{"compound": "CaMgSe2", "space_group": "R-3m", "system": "Se interstitial (Se_i)", "method": "r2SCAN with HSE06 band edges", "(+/2+) defect level above the top of the valence band [eV]": 0.34, "(+/2+) defect level below the bottom of the conduction band [eV]": 3.03, "(0/+) defect level above the top of the valence band [eV]": 0.54, "(0/+) defect level below the bottom of the conduction band [eV]": 2.83, "(2−/−) defect level above the top of the valence band [eV]": 3.08, "(2−/−) defect level below the bottom of the conduction band [eV]": 0.28}
{"compound": "MgS", "space_group": "R3m", "system": "at 600 K", "method": "DFT-r2SCAN", "a-axis phonon thermal conductivity κph [W/m·K]": 14, "lattice thermal conductivity along the b axis [W/m·K]": 14, "c-axis phonon thermal conductivity kph [W/m·K]": 13}
{"compound": "SrAu2SiSe4", "space_group": "I222", "method": "r2SCAN+rVV10", "density-of-states mass of conduction electrons [m0]": 0.26, "electron effective density of states (Nc) at 300 K [per cm³]": 3.4e+18, "E_CB2 − E_CB1 [eV]": 1.65, "hole eff. mass [m0]": 0.46, "hole density-of-states effective mass [m0]": 0.63, "valence-band effective DOS at 300 K [per cm³]": 1.3e+19}
{"compound": "ErRuGa3", "space_group": "Pm-3m", "method": "DFT-r2SCAN", "Ru–Ga nearest-neighbor distance [Å]": 2.64, "distance between nearest gallium atoms [Å]": 2.68, "Er–Ga nearest-neighbor distance [Å]": 2.92}
{"compound": "TaPtTe5", "space_group": "Cmcm", "method": "r2SCAN+D3(BJ)", "lattice parameter along the a axis [Å]": 3.743, "lattice constant b [Å]": 13.51, "lattice parameter c [Å]": 15.50, "mass density [g/cc]": 8.595, "mean distance to the closest neighbouring atom [Å]": 2.717, "shortest bond length from Ta to its first coordination sphere [Å]": 2.829}
{"compound": "Mg4P6N12Se", "space_group": "I-43m", "method": "DFT-r2SCAN", "phonon frequency ω of the mode with the highest Raman intensity [cm-1]": 706, "Raman peak area percent (strongest line)": 60, "Raman scattering efficiency S of the strongest mode [×10⁻⁹ per cm per sr]": 61, "total Raman efficiency S_tot [×10⁻⁹ per cm per sr]": 100, "average high-frequency dielectric constant ε∞": 3.75}
{"compound": "Fr2RbBr3", "space_group": "P-3m1", "method": "r2SCAN+rVV10 shifted to the HSE06 gap", "absorption threshold for vertical transitions at α = 1 μm⁻¹ [eV]": 5.18, "theoretical absorption onset relative to the band gap [eV]": 0.03, "absorption threshold for vertical transitions at α = 10 μm⁻¹ [eV]": 6.10, "optical absorption coefficient for vertical transitions at a wavelength of 589 nm [per μm]": 0.00, "ideal solar cell efficiency for a 0.5 μm thick absorber with direct absorption only [%]": 0.0}
{"compound": "BeCN2", "space_group": "I-42d", "system": "(310) surface", "method": "r2SCAN+rVV10", "surface energy per unit area [J/m^2]": 0.65}
{"compound": "Hf2Sn3Se10", "space_group": "P-3m1", "method": "MS-B86bl", "mh* (harmonic average over directions) [m0]": 0.300}
{"compound": "Nb2NiSe2S4", "space_group": "C2/m", "system": "at 300 K", "method": "r2SCAN+rVV10", "a-axis phonon thermal conductivity κph [W/m·K]": 2.4, "lattice thermal conductivity along the b axis [W/m·K]": 32, "c-axis phonon thermal conductivity kph [W/m·K]": 11}
{"compound": "C16H30Cl4N4O2U", "space_group": "P-1", "method": "r2SCAN+rVV10 shifted to the HSE06 gap", "absorption threshold for vertical transitions at α = 1 μm⁻¹ [eV]": 4.16, "theoretical absorption onset relative to the band gap [eV]": 0.22, "absorption threshold for vertical transitions at α = 10 μm⁻¹ [eV]": 4.57, "optical absorption coefficient for vertical transitions at a wavelength of 589 nm [per μm]": 0.00, "ideal solar cell efficiency for a 0.5 μm thick absorber with direct absorption only [%]": 0.0}
{"compound": "Ba2Bi2S5", "space_group": "C2/m", "system": "at 300 K", "method": "r2SCAN+rVV10", "cubic anharmonic force as a percentage of the harmonic force at classical thermal displacements": 21, "100 × τ_4ph⁻¹/τ_total⁻¹ for heat-carrying modes": 14, "percentage contribution of tunneling to thermal conductivity": 23}
{"compound": "NaTlZnCl4", "space_group": "P21/m", "method": "r2SCAN + SOC", "SOC-induced valence-band spin splitting [meV]": 0.00, "valence-band spin-splitting coefficient α [eV Å]": 0.00, "CB spin splitting [meV]": 0.00, "k-linear conduction-band spin-splitting coefficient [eV Å]": 0.00}
{"compound": "PtNi3Si4", "space_group": "Cmc2_1", "system": "+0.75% shear strain between [100] and [010]", "method": "GFN1-xTB (tight binding)", "remark": "doubtful: it relaxed to a cell whose proportions differ from the given one's by over 8%", "strain energy [meV per atom]": 0.046, "τ [GPa]": 0.156}
{"compound": "Sr2Mg", "space_group": "P4/mmm", "method": "DFT-r2SCAN", "free-carrier plasma energy without interband screening [eV]": 3.43, "lowest principal unscreened plasma frequency [eV]": 3.05, "first (lowest) plasmon energy [eV]": 7.99, "plasmonic figure of merit −ε′/ε″ at 633 nm": 1.3, "solar energy absorption of an opaque layer [%]": 33, "light transmittance τv of a 10 nm layer [%]": 54}
{"compound": "Bi2MgTe4", "space_group": "R-3m", "system": "electrons in the conduction band", "method": "r2SCAN + SOC", "remark": "The undoped crystal's own electrons and holes change the coefficient by 10 μV/K or more up to 10¹⁹ per cm³ at 600 K and up to 10¹⁹ at 900 K, and the second set's often at heavier doping and lower temperature too. Those values hang on the gap, and on giving electrons and holes the same relaxation time. r2SCAN usually makes a gap too narrow. HSE06 gives these bands a gap of 0.32 eV", "thermopower S with 1e+18 carriers/cm³ at 300 K [uV/K]": -320, "thermopower S with 1e+19 carriers/cm³ at 300 K [uV/K]": -154, "thermopower S with 1e+20 carriers/cm³ at 300 K [uV/K]": -48}
{"compound": "PbAg2GeO4", "space_group": "I222", "method": "mBEEF", "median photon energy of the optical transitions [eV]": 5.452}
{"compound": "Bi2Cu2O2TeS", "space_group": "P4mm", "system": "electrons", "method": "HSE06 + SOC", "maximum PF/τ at 300 K with a Seebeck coefficient of at least 100 μV/K in magnitude [×10¹⁰ W/(m K² s)]": 4.6, "maximum PF/τ at 600 K with a Seebeck coefficient of at least 100 μV/K in magnitude [×10¹⁰ W/(m K² s)]": 11, "maximum PF/τ at 900 K with a Seebeck coefficient of at least 100 μV/K in magnitude [×10¹⁰ W/(m K² s)]": 31}
{"compound": "GaP", "space_group": "P4_2/mnm", "method": "DFT-r2SCAN", "modulus of elasticity in shear [GPa]": 40.5, "elastic modulus (E) [GPa]": 104, "Poisson ratio (ν)": 0.28, "mass density [g/cc]": 3.91, "hydrostatic bulk modulus [GPa]": 79.1, "AU": 0.37, "lab value": "GaP (F-43m): shear modulus = 56.5 GPa, Young's modulus = 140 GPa, Poisson's ratio = 0.31 (single crystal), density = 4.1 g/cm³, bulk modulus = 89.3 GPa"}
{"compound": "RbNi(CN)2Br", "space_group": "I4/mmm", "method": "DFT-r2SCAN", "Vzz(N) [×10²¹ V/m²]": -5.64, "quadrupole asymmetry parameter for nitrogen": 0.18, "absolute value of eQV_zz/h at the nitrogen nucleus [MHz]": 2.79, "max. NQR freq. (N) [MHz]": 2.22, "Vzz(Br) [×10²¹ V/m²]": 16.4, "quadrupole asymmetry parameter for bromine": 0.00}
{"compound": "CaMn3O(PO4)3", "space_group": "P2_1/m", "method": "r2SCAN+U", "root-mean-square displacement of Ca along one axis at 0 K [Å]": 0.053, "root-mean-square displacement of Mn along one axis at 0 K [Å]": 0.041, "root-mean-square displacement of P along one axis at 0 K [Å]": 0.041, "root-mean-square displacement of O along one axis at 0 K [Å]": 0.060}
{"compound": "CaCuSF", "space_group": "P4/nmm", "method": "DFT-r2SCAN", "average volume per atom [A^3/atom]": 15.0}
{"compound": "Ba2Ca2SeSTe2", "space_group": "P-1", "system": "2 + 2 superlattice", "method": "DFT-PBEsol", "mh* (harmonic average over directions) [m0]": 0.399}
{"compound": "ordered Cd0.75Hg0.25S", "space_group": "P3m1", "method": "RS-DDH", "theoretical energy band gap [eV]": 1.67}
{"compound": "CuSiTe3", "space_group": "R-3", "method": "rVV10", "DOS within ~0.4 eV of EF [states/eV per atom]": 0.672, "max. Γ phonon freq. (computed cell) [cm-1]": 442.3}
{"compound": "La2CoGeO6", "space_group": "P2_1/c", "method": "r2SCAN+U", "Ge rms displacement from equilibrium along a, ⟨u_a²⟩^(1/2), at 298 K [Å]": 0.056, "root-mean-square displacement of germanium atoms along b at 298 K [Å]": 0.057, "rms displacement of Ge along c at 298 K [Å]": 0.056, "O rms displacement from equilibrium along a, ⟨u_a²⟩^(1/2), at 298 K [Å]": 0.081, "root-mean-square displacement of oxygen atoms along b at 298 K [Å]": 0.086, "rms displacement of O along c at 298 K [Å]": 0.082}
{"compound": "MnCo4Ge6 (1 0 1) surface", "space_group": "I-42m", "system": "terminated by a half-occupied layer of Ge over Ge and Co", "method": "DFT-r2SCAN", "change in distance of the outermost Ge atoms from the slab midplane on relaxation [Å]": -0.35}
{"compound": "Sr16HgHf7O32", "space_group": "P2/m", "method": "DFT-r2SCAN", "heat of formation [eV/atom]": -3.22}
{"compound": "AlB2N3", "space_group": "Cmc2_1", "method": "HSEsol", "theoretical lowest direct bandgap [eV]": 6.159}
{"compound": "NiPd2O2(SeO4)", "space_group": "C2/c", "method": "r2SCAN+U", "Vzz(Ni) [×10²¹ V/m²]": 5.38, "quadrupole asymmetry parameter for nickel": 0.06, "absolute value of eQV_zz/h at the nickel nucleus [MHz]": 21.1, "max. NQR freq. (Ni) [MHz]": 10.5, "Vzz(Se) [×10²¹ V/m²]": -27.0, "quadrupole asymmetry parameter for selenium": 0.34}
{"compound": "Mn3N", "space_group": "Amm2", "method": "DFT-r2SCAN", "bulk modulus B [GPa]": 102}
{"compound": "Cu2VTe4", "space_group": "P-42m", "method": "rVV10", "heat of formation [eV/atom]": -0.11}